Calculated properties

Compound  Space group  Theory  Vibrational entropy (50 K) [J/(mol K)]  Vibrational entropy (100 K) [J/(mol K)]  Vibrational entropy (200 K) [J/(mol K)]  Vibrational entropy (298 K) [J/(mol K)]  Vibrational entropy (600 K) [J/(mol K)]  Vibrational entropy (1000 K) [J/(mol K)]
Sr₃ErRhO₆  R3̄c  r2SCAN meta-GGA  16  66  169  253  426  562